{"formula": "ScCr2Si2", "sg": "I4/mmm", "case": "double counting: fixed, bands: pbesol, kelvin: 600", "xc": "PBEsol+DMFT at 600 K with a fixed double counting", "magnetic-ion character at the poorer band edge in DMFT, set to 0 if gapless or if a wide band determines the gap [%]": 0.00}
{"formula": "Y3Zn4Ga4", "sg": "Immm", "xc": "r²SCAN", "electric field gradient Vzz at Zn [×10²¹ V/m²]": -2.45, "electric field gradient asymmetry η at the zinc nucleus": 0.25, "magnitude of the Zn quadrupole coupling constant [MHz]": 7.24, "highest nuclear quadrupole resonance frequency of zinc [MHz]": 2.14}
{"formula": "Ca6Mg5Al2Si11O36", "sg": "P1", "xc": "r²SCAN", "r2SCAN-calculated gap in the absence of spin-orbit effects [eV]": 5.84}
{"formula": "ScAg2In", "sg": "Fm-3m", "case": "neutral antisite indium on the silver sublattice, 64-atom supercell, elemental reference states", "xc": "HSE", "remark": "doubtful: it includes the strain energy of another functional's geometry", "E_f [eV]": 0.24}
{"formula": "CdB2O2(OH)4", "sg": "C2/c", "xc": "r²SCAN", "me* (7° from a*) [mₑ]": 0.44, "electron mass parallel to the b-axis [mₑ]": 0.56, "effective electron mass at 7° to the c direction [mₑ]": 0.59}
{"formula": "Ac2UNpO8", "sg": "P-1", "xc": "r2SCAN shifted to the HSE06 gap", "n(0)": 2.12, "electronic contribution to the dielectric constant": 4.47, "optical constant n at 589 nm": 2.19, "birefringence Δn at long wavelengths": 0.279, "optical anisotropy Δn (589 nm)": 0.308, "direct optical absorption onset E_onset at 1 μm⁻¹ [eV]": 2.72}
{"formula": "MgZn2S2Te", "sg": "Imm2", "case": "(1 0 0) surface plane, film 10.0 angstroms in thickness", "xc": "rev-vdW-DF2", "calculated electronic band gap [eV]": 1.54}
{"formula": "Zr6Ni16Ga7", "sg": "Fm-3m", "xc": "r²SCAN", "ħω_p [eV]": 2.52, "r.m.s. Fermi speed [×10⁵ m/s]": 2.00, "resistivity–mean free path product (ρλ) [×10⁻¹⁶ Ω m²]": 16.8}
{"formula": "CuZn6Ga", "sg": "P4/mmm", "xc": "r²SCAN", "number of electrons in occupied 3d states per Cu atom": 9.8, "centre of gravity of the occupied Cu 3d states with respect to the Fermi energy [eV]": -3.50, "number of electrons in occupied 3d states per Zn atom": 10, "centre of gravity of the occupied Zn 3d states with respect to the Fermi energy [eV]": -7.96, "number of electrons in occupied 4s states per Ga atom": 1.7, "centre of gravity of the occupied Ga 4s states with respect to the Fermi energy [eV]": -6.63}
{"formula": "YbFe4Al8", "sg": "I4/mmm", "xc": "r²SCAN", "calculated electronic band gap [eV]": 0.00}
{"formula": "Au2In", "sg": "I4/mmm", "xc": "r²SCAN", "N(EF) including spin-orbit coupling [per eV per atom]": 0.31}
{"formula": "Cs2ReI2Br4", "sg": "I4/mmm", "xc": "r2SCAN+rVV10", "energy separation to the next valence band of the same spin [eV]": 0.00}
{"formula": "AgMnSe2", "sg": "R3m", "xc": "r²SCAN", "V/N [Å3/atom]": 21.8}
{"formula": "C30H16N4", "sg": "P-1", "xc": "r2SCAN+rVV10 shifted to the HSE06 gap", "n(0)": 2.32, "electronic contribution to the dielectric constant": 5.38, "birefringence Δn at long wavelengths": 1.137, "optical anisotropy Δn (589 nm)": 2.347, "direct optical absorption onset E_onset at 1 μm⁻¹ [eV]": 1.11}
{"formula": "Mg3WO6", "sg": "P2_1/c", "xc": "derived from HSE06, and from the study of self-trapping (r2SCAN, with the carrier's self-interaction removed), with any spin-orbit correction", "calculated band gap (including any spin-orbit correction) minus the self-trapped electron level depth [eV]": 3.02}
{"formula": "SrNiAsH", "sg": "P4/nmm", "xc": "r²SCAN", "bare intraband plasma frequency ħω_p [eV]": 3.87, "minimum unscreened plasma energy over polarizations [eV]": 0.70, "energy of the lowest-lying plasmon [eV]": 1.34, "width Δ(ħω) of the transparency band above the plasmon [eV]": 0.00, "solar absorptance αs (opaque) [%]": 60, "VLT (10 nm film) [%]": 56}
{"formula": "Hf3ZrSe8", "sg": "P-3m1", "xc": "DD-r2SCANH", "calculated electronic band gap [eV]": 1.17}
{"formula": "Mn2Cd2SSe3", "sg": "R3m", "xc": "GGA-PBEsol", "remark": "not the ground state", "electronic DOS in a window of about ±0.2 eV centered on the Fermi energy [states/eV per atom]": 0.370, "spin polarization near the Fermi level [%]": 25.52, "maximum spin magnetic moment on a single atom [μ_B]": 4.265}
{"formula": "ilmenite LiNbO3", "xc": "GW (G0W0@r2SCAN)", "calculated electronic band gap [eV]": 6.03, "experimental value": "LiNbO3 (R3c): optical gap = 3.81 eV (powder, direct allowed Tauc fit, UV-Visible Tauc plot)"}
{"formula": "tetragonal platinum(II) sulfide (101) covered by cubic cobalt monosilicide (100)", "xc": "r2SCAN+rVV10", "shortest nearest-neighbor distance across the interface [Å]": 2.09, "interface dipole [eV]": -0.63}
{"formula": "Sr6CdSn(BO3)6", "sg": "R-3", "case": "600 K", "xc": "r²SCAN", "cubic anharmonicity of the forces at classical thermal amplitudes as a percentage of the harmonic term": 19, "percentage share of four-phonon interactions in the scattering of heat-conducting phonons": 16, "percentage of κ_lat carried by phonon coherences": 46}
{"formula": "cubic scandium nitride (100) covered by cubic lanthanum monotelluride (100)", "xc": "r2SCAN+rVV10", "remark": "this method failed a lab check: work of separation", "ideal work of separation [J/m2]": 0.93}
{"formula": "hexagonal BN", "case": "complex formed by boron-site aluminum and a missing boron atom", "xc": "r²SCAN", "remark": "v_B can rearrange into a lower defect", "Eb (> 0 is attractive) for Al_B (q = 0) + V_B (q = -1) ⇌ (Al_B-V_B) (q = -1) [eV]": 1.37}
{"formula": "K2CrU2Se6", "sg": "C2/m", "xc": "r2SCAN+rVV10", "magnitude of the Cr quadrupole coupling constant [MHz]": 3.46, "highest nuclear quadrupole resonance frequency of chromium [MHz]": 1.76}
{"formula": "Ba3ScHfZrO8F", "sg": "P4mm", "xc": "HSE", "magnetic moment [μB/atom]": 0.00}
{"formula": "YAgZnIn", "sg": "F-43m", "xc": "r²SCAN", "elastic shear modulus [GPa]": 31.4, "Young's modulus of elasticity [GPa]": 83.2, "Poisson coefficient": 0.33, "mass density [g/cc]": 7.69, "B [GPa]": 80.0, "elastic anisotropy (universal index)": 0.72}
{"formula": "Zr4Au2In5", "sg": "P2/m", "xc": "r²SCAN", "elastic stiffness C11 [GPa]": 178, "elastic stiffness C12 [GPa]": 61.0, "elastic stiffness C13 [GPa]": 75.0, "elastic stiffness C22 [GPa]": 151, "elastic stiffness C23 [GPa]": 74.1, "elastic stiffness C33 [GPa]": 192}
{"formula": "Sc2SiO5", "sg": "I4_1/amd", "xc": "r²SCAN", "Fröhlich polaron constant α of conduction electrons": 2.48, "polaronic binding energy of a conduction electron [meV]": 214, "electron polaron effective mass [mₑ]": 1.3, "αh": 3.86, "binding energy E_pol of a hole polaron [meV]": 340, "hole effective mass including the polaron correction [mₑ]": 4.8}
{"formula": "C13H11N3O5", "sg": "P2_1", "xc": "r2SCAN+rVV10 shifted to the HSE06 gap", "direct optical absorption onset E_onset at 1 μm⁻¹ [eV]": 3.27, "calculated energy difference ΔE (absorption onset minus band gap) [eV]": 0.01, "direct optical absorption onset E_onset at 10 μm⁻¹ [eV]": 4.04, "α_dir(589 nm) [per μm]": 0.00, "ideal PCE at 0.5 μm absorber thickness (direct transitions only) [%]": 0.9}
{"formula": "Ta4MoC4", "sg": "I4/m", "case": "(1 1 0) surface plane, a half layer of Mo termination above TaC", "xc": "r²SCAN", "directionally averaged tensile surface stress [N/m]": 1.9}
{"formula": "Sr6TiO8", "sg": "Fm-3m", "case": "(1 0 0) surface plane, O termination above Sr4O2, from the bulk band edges", "xc": "r²SCAN", "surface electron affinity [eV]": 0.20}
{"formula": "a-Ge7Se68S25 (at.%)", "xc": "r2SCAN+rVV10", "remark": "a learned potential made the glass", "ρ [g/cc]": 3.687, "Young's modulus of elasticity [GPa]": 11.168, "mean coordination number": 2.137, "bond length averaged over all bonds [Å]": 2.298, "ΔEf [eV/atom]": 0.031}